Crystal	Space group	Method	Remark	Result
Hg4BeSe5	I-4, no. 82	HSE06+SOC	-	Seebeck coefficient at zero doping and 300 K with 1/τ(E) ∝ DOS(E) -821 μV K⁻¹; Seebeck coefficient at zero doping and 600 K with 1/τ(E) ∝ DOS(E) -392 μV K⁻¹; Seebeck coefficient at zero doping and 900 K with 1/τ(E) ∝ DOS(E) -250 μV K⁻¹
MoTe2	P-6m2, no. 187	HSE06+SOC	-	Seebeck coefficient at zero doping and 600 K with 1/τ(E) ∝ DOS(E) 571 μV K⁻¹; Seebeck coefficient at zero doping and 900 K with 1/τ(E) ∝ DOS(E) 358 μV K⁻¹
Ti3Ni4Bi2Sb2	I-42m, no. 121	HSE06+SOC	-	Seebeck coefficient at zero doping and 300 K with 1/τ(E) ∝ DOS(E) -136 μV K⁻¹; Seebeck coefficient at zero doping and 600 K with 1/τ(E) ∝ DOS(E) 7 μV K⁻¹; Seebeck coefficient at zero doping and 900 K with 1/τ(E) ∝ DOS(E) -1 μV K⁻¹
Ca6Ge2O	Fm-3m, no. 225	HSE06+SOC	-	Seebeck coefficient at zero doping and 600 K with 1/τ(E) ∝ DOS(E) -654 μV K⁻¹; Seebeck coefficient at zero doping and 900 K with 1/τ(E) ∝ DOS(E) -428 μV K⁻¹
chalcopyrite ZnSnAs2	-	r2SCAN+SOC	The undoped crystal's own electrons and holes change the coefficient by 10 μV/K or more up to 10¹⁸ per cm³ at 600 K and up to 10¹⁹ at 900 K, and the second set's often at heavier doping and lower temperature too. Those values, of which some even have their sign reversed, hang on the gap, and on giving electrons and holes the same relaxation time. r2SCAN usually makes a gap too narrow. HSE06 gives these bands a gap of 0.71 eV	Seebeck coefficient at zero doping and 300 K with 1/τ(E) ∝ DOS(E) -442 μV K⁻¹; Seebeck coefficient at zero doping and 600 K with 1/τ(E) ∝ DOS(E) -200 μV K⁻¹; Seebeck coefficient at zero doping and 900 K with 1/τ(E) ∝ DOS(E) -130 μV K⁻¹
PdSi3P2	P1, no. 1	r2SCAN+SOC	The undoped crystal's own electrons and holes change the coefficient by 10 μV/K or more up to 10¹⁸ per cm³ at 300 K, up to 10¹⁹ at 600 K and up to 10²⁰ at 900 K, and the second set's often at heavier doping and lower temperature too. Those values, of which some even have their sign reversed, hang on the gap, and on giving electrons and holes the same relaxation time. r2SCAN usually makes a gap too narrow. HSE06 gives these bands a gap of 0.35 eV	Seebeck coefficient at zero doping and 300 K with 1/τ(E) ∝ DOS(E) -180 μV K⁻¹; Seebeck coefficient at zero doping and 600 K with 1/τ(E) ∝ DOS(E) -138 μV K⁻¹; Seebeck coefficient at zero doping and 900 K with 1/τ(E) ∝ DOS(E) -113 μV K⁻¹
KCuHfS3	Cmcm, no. 63	r2SCAN+SOC	The undoped crystal's own electrons and holes change the coefficient by 10 μV/K or more up to 10¹⁸ per cm³ at 900 K, and the second set's often at heavier doping and lower temperature too. Those values hang on the gap, and on giving electrons and holes the same relaxation time. r2SCAN usually makes a gap too narrow. HSE06 gives these bands a gap of 1.64 eV	Seebeck coefficient at zero doping and 600 K with 1/τ(E) ∝ DOS(E) 349 μV K⁻¹; Seebeck coefficient at zero doping and 900 K with 1/τ(E) ∝ DOS(E) 198 μV K⁻¹